hexagonal RhAl6Ge2 (rhodium aluminum germanide) [P-62m] by LDA => volume of the conventional unit cell (9 atoms) 143.5 Å³
Sr2PdPt [R3m] by r2SCAN+D3(BJ) => unit cell volume (hexagonal axes) 393.2 Å³, number of atoms in the cell 12
rhombohedral Ba2La2TiTa2O12 [R-3] by r2SCAN => unit-cell volume (hexagonal axes) 780.9 Å³, number of formula units Z 3
K3YPu2O9 [C2] by r2SCAN+U => unit cell volume 464.4 Å³, number of formula units Z 2, volume per atom 15.48 Å³
BeZn2Se2Te [P3m1] by PET-OMat-S+D3(BJ) (machine-learned potential) => unit cell volume (Z = 1) 134.1 Å³
monoclinic TlLu6Sc5O18 (thallium lutetium scandium oxide) [Pc] by HSE06 => unit cell volume (60 atoms) 734.4 Å³
tetragonal intermetallic Pd9HgTlPb [I4mm] by r2SCAN => volume of the conventional unit cell 396.0 Å³, number of atoms in the cell 24
Y3Lu3Zn2N2 [R-3m] by HSE06 => volume of the unit cell (hexagonal axes, 60 atoms) 1256 Å³
tetragonal intermetallic Y6AgAu3In2 [I4mm] by PBEsol => conventional cell volume 564.7 Å³, number of formula units Z 2, volume per atom 23.53 Å³
tetragonal Yb2Pd3AuSi4 (ytterbium palladium gold silicide) [P-4m2] by r2SCAN => cell volume 173.3 Å³, number of formula units Z 1
monoclinic NaLi3Cl2I2 [C2] by r2SCAN => volume of the conventional unit cell 450.4 Å³, number of formula units Z 2
orthorhombic CN2OSe2 [P2_12_12_1] by rev-vdW-DF2 => unit cell volume (Z = 4) 436.0 Å³
monoclinic Sn4S2SeTe [C2/m] by PBEsol => unit-cell volume 416.6 Å³, number of formula units Z 2
tetragonal yttrium tantalate [P-4m2] by MACE-MPA-0 (machine-learned potential) => volume of the conventional unit cell 70.07 Å³, number of atoms in the cell 6
In5PAs3Sb [Imm2] by GFN1-xTB (tight binding) => unit cell volume 579.1 Å³, number of formula units Z 2
tetragonal thorium nitride fluoride [P4/nmm] by r2SCAN => volume of the unit cell 96.30 Å³, number of formula units Z 2, volume per atom 16.05 Å³
ZrPtCo5Ge6 [Cmm2] by PET-OMat-S (machine-learned potential) => unit cell volume (26 atoms) 362.1 Å³
orthorhombic CdMnV2O6 (cadmium manganese vanadium oxide) [Amm2] by r2SCAN+U => volume of the unit cell 310.6 Å³, number of atoms in the cell 20
rock salt lead(II) selenide by LDA => volume of the unit cell (Z = 4) 216.3 Å³
BaMg4Ge2 [P42/mnm] by r2SCAN+rVV10 => unit cell volume 335.9 Å³, number of formula units Z 2, volume per atom 23.99 Å³
LiFeF3 [Cmc21] by PBE+U => cell volume 232.8 Å³, number of formula units Z 4
tetragonal MgCu2SiTe4 [I-42m] by PET-OMat-S+D3(BJ) (machine-learned potential) => cell volume V (16 atoms) 432.9 Å³, volume per atom 27.05 Å³
InAlAsSb [P3m1] by HSE06 => unit cell volume 115.2 Å³, number of atoms in the cell 4
orthorhombic ZnAlAsSe [Pmn2_1] by r2SCAN+rVV10 => volume of the unit cell (Z = 2) 180.4 Å³
orthorhombic intermetallic Mn5Sn [Cmmm] by r2SCAN => unit-cell volume (Z = 2) 193.7 Å³
tetragonal CaBiI (calcium bismuth iodide) [P4/nmm] by optB86b-vdW => unit cell volume 192.9 Å³, number of formula units Z 2, volume per atom 32.15 Å³
1T-TiS2 [P-3m1] by rev-vdW-DF2 => volume of the unit cell (Z = 1) 56.43 Å³, volume per atom 18.81 Å³
trigonal Cd6STe5 [P3m1] by LDA => cell volume V (Z = 1) 372.2 Å³
cubic intermetallic PtTl2 [Fm-3m] by r2SCAN => unit cell volume 295.0 Å³, number of formula units Z 4
orthorhombic Pd3Cu2Si (palladium copper silicide) [Cmmm] by r2SCAN => cell volume 318.5 Å³, number of formula units Z 4
Al4Si3 [P4/mmm] by r2SCAN => unit cell volume 114.9 Å³, number of atoms in the cell 7
tetragonal ZrGaSe (zirconium gallium selenide) [P4/nmm] by SCAN => cell volume 115.1 Å³, number of atoms in the cell 6